tetragonal SrAu₅Al₂As (I4mm) by r2SCAN meta-GGA → unit cell volume (18 atoms) 351.9 Å³